Calculated properties

formula; symmetry; theory; result
Au4Si; Im-3m; DFT-r2SCAN; "⟨V_Bader⟩(Au) 21.7 Å³; ⟨V_Bader⟩(Si) 10.1 Å³"
AsMg3Pd4; R-3m; DFT-r2SCAN; "⟨V_Bader⟩(Mg) 5.5 Å³; ⟨V_Bader⟩(Pd) 22.6 Å³; ⟨V_Bader⟩(As) 17.9 Å³"
MgZr3; P4/mmm; DFT-r2SCAN; "⟨V_Bader⟩(Mg) 10.5 Å³; ⟨V_Bader⟩(Zr) 27.4 Å³"
Sc6CoNi2; Immm; DFT-r2SCAN; "⟨V_Bader⟩(Sc) 14.0 Å³; ⟨V_Bader⟩(Co) 32.0 Å³; ⟨V_Bader⟩(Ni) 23.9 Å³"
Cu6GePd2; C2/m; DFT-r2SCAN; "⟨V_Bader⟩(Pd) 16.3 Å³; ⟨V_Bader⟩(Cu) 11.7 Å³; ⟨V_Bader⟩(Ge) 14.0 Å³"
CaVF4; C2/c; r2SCAN+U; "⟨V_Bader⟩(Ca) 11.4 Å³; ⟨V_Bader⟩(V) 10.9 Å³; ⟨V_Bader⟩(F) 13.5 Å³"
CsFS2Th; P21/m; r2SCAN+rVV10; "⟨V_Bader⟩(Cs) 38.0 Å³; ⟨V_Bader⟩(Th) 20.9 Å³; ⟨V_Bader⟩(S) 36.7 Å³; ⟨V_Bader⟩(F) 18.2 Å³"
BaPt2Ge2; Cmcm; DFT-r2SCAN; "⟨V_Bader⟩(Ba) 27.5 Å³; ⟨V_Bader⟩(Pt) 23.6 Å³; ⟨V_Bader⟩(Ge) 20.5 Å³"
I5In3Sn; P21/c; r2SCAN+rVV10; "⟨V_Bader⟩(In) 29.0 Å³; ⟨V_Bader⟩(Sn) 26.2 Å³; ⟨V_Bader⟩(I) 44.6 Å³"
AgAuZn2; Fm-3m; DFT-r2SCAN; "⟨V_Bader⟩(Ag) 16.9 Å³; ⟨V_Bader⟩(Au) 21.0 Å³; ⟨V_Bader⟩(Zn) 12.1 Å³"
Bi2Rh; Pnnm; r2SCAN+rVV10; "⟨V_Bader⟩(Rh) 19.8 Å³; ⟨V_Bader⟩(Bi) 26.8 Å³"
C10H12BrNO2; P21; r2SCAN+rVV10; "⟨V_Bader⟩(C) 9.2 Å³; ⟨V_Bader⟩(H) 6.0 Å³; ⟨V_Bader⟩(O) 16.2 Å³; ⟨V_Bader⟩(N) 13.9 Å³; ⟨V_Bader⟩(Br) 35.5 Å³"
strontium gadolinium tantalate; C2/m; DFT-r2SCAN; "⟨V_Bader⟩(Sr) 17.0 Å³; ⟨V_Bader⟩(Gd) 14.1 Å³; ⟨V_Bader⟩(Ta) 8.9 Å³; ⟨V_Bader⟩(O) 14.5 Å³"
AuBi2Cs5; R-3m; r2SCAN+rVV10; "⟨V_Bader⟩(Cs) 41.8 Å³; ⟨V_Bader⟩(Au) 38.6 Å³; ⟨V_Bader⟩(Bi) 60.2 Å³"
As2BaCu; Cmcm; DFT-r2SCAN; "⟨V_Bader⟩(Ba) 25.5 Å³; ⟨V_Bader⟩(Cu) 14.6 Å³; ⟨V_Bader⟩(As) 25.6 Å³"
Ca2CoO4; Immm; r2SCAN+U; "⟨V_Bader⟩(Ca) 11.5 Å³; ⟨V_Bader⟩(Co) 6.3 Å³; ⟨V_Bader⟩(O) 12.6 Å³"
stoiberite (Cu5O10V2); -; DFT-r2SCAN; "⟨V_Bader⟩(Cu) 10.2 Å³; ⟨V_Bader⟩(V) 7.5 Å³; ⟨V_Bader⟩(O) 13.3 Å³"
titanium nitride; R3m; DFT-r2SCAN; "⟨V_Bader⟩(Ti) 8.1 Å³; ⟨V_Bader⟩(N) 11.1 Å³"
Pd2NiAl; Fm-3m; DFT-r2SCAN; "⟨V_Bader⟩(Pd) 18.1 Å³; ⟨V_Bader⟩(Ni) 11.1 Å³; ⟨V_Bader⟩(Al) 6.1 Å³"
OP3Se4Y8; R-3m; DFT-r2SCAN; "⟨V_Bader⟩(Y) 15.6 Å³; ⟨V_Bader⟩(P) 29.6 Å³; ⟨V_Bader⟩(O) 17.6 Å³; ⟨V_Bader⟩(Se) 31.5 Å³"
CsHIF; Cm; r2SCAN+rVV10; "⟨V_Bader⟩(Cs) 38.9 Å³; ⟨V_Bader⟩(H) 1.9 Å³; ⟨V_Bader⟩(I) 58.9 Å³; ⟨V_Bader⟩(F) 18.9 Å³"
copper strontium tin selenide; I222; r2SCAN+rVV10; "⟨V_Bader⟩(Sr) 20.1 Å³; ⟨V_Bader⟩(Cu) 16.5 Å³; ⟨V_Bader⟩(Sn) 19.2 Å³; ⟨V_Bader⟩(Se) 31.7 Å³"
Mn4RhTa5; P4/mmm; DFT-r2SCAN; "⟨V_Bader⟩(Ta) 14.4 Å³; ⟨V_Bader⟩(Mn) 13.6 Å³; ⟨V_Bader⟩(Rh) 18.2 Å³"
La4Cu5Sb8; P4mm; DFT-r2SCAN; "⟨V_Bader⟩(La) 23.0 Å³; ⟨V_Bader⟩(Cu) 15.3 Å³; ⟨V_Bader⟩(Sb) 30.4 Å³"